We ran DFT (r2SCAN) on MgTaPd14 in No. 123 and found that its energy above the convex hull is 29 meV/atom, its cohesive energy (E_coh) is 4.48 eV atom⁻¹, its N(EF) is 0.82 per eV per atom, its bare linear specific-heat coefficient γb is 30.9 mJ/(mol K²), its crystallographic density Dx is 11.68 g/cm3 and its formation energy with SOC is -0.283 eV atom⁻¹.
We ran DFT (r2SCAN) on Pd8AgGe2 in Immm and found that its energy above the convex hull is 36 meV/atom, its cohesive energy (E_coh) is 4.25 eV atom⁻¹, its N(EF) is 0.39 per eV per atom, its bare linear specific-heat coefficient γb is 10.0 mJ/(mol K²) and its crystallographic density Dx is 10.87 g/cm3.
When HfTiP2 in P-3m1 is calculated with DFT (r2SCAN), the energy above the convex hull is 9 meV/atom, the cohesive energy (E_coh) is 5.82 eV atom⁻¹, the N(EF) is 0.32 per eV per atom, the bare linear specific-heat coefficient γb is 3.00 mJ/(mol K²), the crystallographic density Dx is 7.14 g/cm3 and the formation energy with SOC is -1.365 eV atom⁻¹.
When alpha-cristobalite-like carbon dioxide (CO2) in No. 92 is calculated with DFT-PBEsol, the mean linear thermal expansivity at 300 K is 5.807 ppm/°C, the average Grüneisen parameter at 300 K is 0.888, the Cp at 300 K is 35.13 J/(mol K) and the entropy at 298.15 K is 23.640 J/(mol K).
When C5H4CuN3O in Pnma is calculated with r2SCAN+rVV10, the constant-volume heat capacity at 50 K is 42 J/(mol K), the constant-volume heat capacity at 100 K is 80 J/(mol K), the constant-volume heat capacity at 200 K is 123 J/(mol K), the constant-volume heat capacity at 298 K is 157 J/(mol K), the constant-volume heat capacity at 600 K is 235 J/(mol K) and the constant-volume heat capacity at 1000 K is 286 J/(mol K).
When Cu3SiSe4 in I-42m is calculated with DFT (r2SCAN), the energy above the convex hull is 0.0 meV/atom, the cohesive energy (E_coh) is 3.67 eV atom⁻¹, the N(EF) is 0.69 per eV per atom, the bare linear specific-heat coefficient γb is 12.96 mJ/(mol K²) and the crystallographic density Dx is 5.41 g/cm3.
When InI (indium(I) iodide) in No. 63 is calculated with r2SCAN+rVV10, the phonon entropy Sph(50 K) is 35.2 J/(mol K), the phonon entropy Sph(100 K) is 65.8 J/(mol K), the phonon entropy Sph(200 K) is 99.2 J/(mol K), the phonon entropy Sph(298 K) is 118.8 J/(mol K), the phonon entropy Sph(600 K) is 153.6 J/(mol K) and the phonon entropy Sph(1000 K) is 179.2 J/(mol K). As measured, it has a standard entropy of 130 J/(mol K) (298 K).
When Sr2BiVO6 in No. 36 is calculated with DFT (r2SCAN), the phonon entropy Sph(50 K) is 27 J/(mol K), the phonon entropy Sph(100 K) is 79 J/(mol K), the phonon entropy Sph(200 K) is 174 J/(mol K), the phonon entropy Sph(298 K) is 247 J/(mol K), the phonon entropy Sph(600 K) is 400 J/(mol K) and the phonon entropy Sph(1000 K) is 522 J/(mol K).
When K4ThPa3O12 in No. 229 is calculated with DFT (r2SCAN), the energy above the convex hull is 62 meV/atom, the cohesive energy (E_coh) is 6.35 eV atom⁻¹, the N(EF) is 0.38 per eV per atom, the bare linear specific-heat coefficient γb is 18.0 mJ/(mol K²), the crystallographic density Dx is 6.25 g/cm3 and the formation energy with SOC is -3.254 eV atom⁻¹.
When Fe3(BO3)F3 in No. 176 is calculated with r2SCAN+U, the phonon entropy Sph(50 K) is 11 J/(mol K), the phonon entropy Sph(100 K) is 47 J/(mol K), the phonon entropy Sph(200 K) is 130 J/(mol K), the phonon entropy Sph(298 K) is 199 J/(mol K), the phonon entropy Sph(600 K) is 346 J/(mol K) and the phonon entropy Sph(1000 K) is 465 J/(mol K).
When Ir8Ni in No. 139 (at 5 GPa) is calculated with PBEsol+DMFT, the γel is 24.831 mJ/(mol K²).
We ran DFT (r2SCAN) on VNiRhGa in No. 119 and found that its energy above the convex hull is 4 meV/atom, its cohesive energy (E_coh) is 4.87 eV atom⁻¹, its N(EF) is 0.36 per eV per atom, its bare linear specific-heat coefficient γb is 3.44 mJ/(mol K²) and its crystallographic density Dx is 9.19 g/cm3.
When Ti2Mn2Ir2GaGe in P-4m2 is calculated with DFT (r2SCAN), the energy above the convex hull is 120 meV/atom, the cohesive energy (E_coh) is 5.16 eV atom⁻¹, the N(EF) is 0.68 per eV per atom, the bare linear specific-heat coefficient γb is 12.80 mJ/(mol K²), the crystallographic density Dx is 10.58 g/cm3 and the formation energy with SOC is -0.551 eV atom⁻¹.
We ran PBEsol+DMFT on PdPb in No. 63 and found that its γel is 2.830 mJ/(mol K²).
When La3AgN3 in P4/mmm is calculated with DFT (r2SCAN), the energy above the convex hull is 101 meV/atom, the cohesive energy (E_coh) is 5.36 eV atom⁻¹, the N(EF) is 0.32 per eV per atom, the bare linear specific-heat coefficient γb is 5.18 mJ/(mol K²) and the crystallographic density Dx is 7.23 g/cm3.
When CaPtGaSn in C2/m is calculated with DFT (r2SCAN), the energy above the convex hull is 10 meV/atom, the cohesive energy (E_coh) is 4.29 eV atom⁻¹, the N(EF) is 0.29 per eV per atom, the bare linear specific-heat coefficient γb is 2.72 mJ/(mol K²), the crystallographic density Dx is 8.43 g/cm3 and the formation energy with SOC is -0.806 eV atom⁻¹.
When BiZr2O2 in No. 139 is calculated with r2SCAN+rVV10, harmonic, at constant volume, the harmonic heat capacity CV at 298 K (r2SCAN) is 106.5 J/(mol K).
We ran DFT (r2SCAN) on BaSrTi2OSe2F2 in I4mm and found that its energy above the convex hull is 70 meV/atom, its cohesive energy (E_coh) is 5.32 eV atom⁻¹, its N(EF) is 0.19 per eV per atom, its bare linear specific-heat coefficient γb is 3.96 mJ/(mol K²) and its crystallographic density Dx is 5.29 g/cm3.
When Y2Cu3Ga5 in P-4m2 is calculated with DFT (r2SCAN), the energy above the convex hull is 27 meV/atom, the cohesive energy (E_coh) is 3.92 eV atom⁻¹, the N(EF) is 0.31 per eV per atom, the bare linear specific-heat coefficient γb is 7.3 mJ/(mol K²) and the crystallographic density Dx is 6.91 g/cm3.
When L10 NiPt (double counting: fixed, bands: r2scan, kelvin: 600) is calculated with r2SCAN+DMFT at 600 K with a fixed double counting, the minimum of the magnetic-ion character at the VBM and at the CBM (DMFT, 0 if gapless or if the gap is set by a wide band) is 0.00 % and the electronic heat capacity coefficient by DMFT is 9.0 mJ/(mol K²). Measurements on Pt0.5Ni0.5 (alloy, disordered fcc, Fm-3m) find a Sommerfeld coefficient of 12.81 mJ/(mol K²) (polycrystal, disordered, low-temperature specific heat).
When CaBi2TiO6 in No. 146 is calculated with DFT (r2SCAN), the constant-volume heat capacity at 50 K is 45 J/(mol K), the constant-volume heat capacity at 100 K is 96 J/(mol K), the constant-volume heat capacity at 200 K is 170 J/(mol K), the constant-volume heat capacity at 298 K is 204 J/(mol K), the constant-volume heat capacity at 600 K is 236 J/(mol K) and the constant-volume heat capacity at 1000 K is 244 J/(mol K).
When Nb2O5 in P212121 is calculated with DFT (r2SCAN), the phonon entropy Sph(50 K) is 9.8 J/(mol K), the phonon entropy Sph(100 K) is 34.3 J/(mol K), the phonon entropy Sph(200 K) is 88.2 J/(mol K), the phonon entropy Sph(298 K) is 135.1 J/(mol K), the phonon entropy Sph(600 K) is 237.3 J/(mol K) and the phonon entropy Sph(1000 K) is 321.3 J/(mol K). As measured, Nb2O5 (monoclinic) has a standard entropy of 137 J/(mol K) (298 K).
We ran r2SCAN+rVV10 on Ba2CaP2 in P21/c and found that its constant-volume heat capacity at 50 K is 49.5 J/(mol K), its constant-volume heat capacity at 100 K is 86.0 J/(mol K), its constant-volume heat capacity at 200 K is 111.5 J/(mol K), its constant-volume heat capacity at 298 K is 118.5 J/(mol K), its constant-volume heat capacity at 600 K is 123.0 J/(mol K) and its constant-volume heat capacity at 1000 K is 124.0 J/(mol K).
We ran DFT (r2SCAN) on Cu2HgSnSe2S2 in Fmm2 and found that its constant-volume heat capacity at 50 K is 76.8 J/(mol K), its constant-volume heat capacity at 100 K is 134.4 J/(mol K), its constant-volume heat capacity at 200 K is 176.8 J/(mol K), its constant-volume heat capacity at 298 K is 188.0 J/(mol K), its constant-volume heat capacity at 600 K is 196.8 J/(mol K) and its constant-volume heat capacity at 1000 K is 198.4 J/(mol K).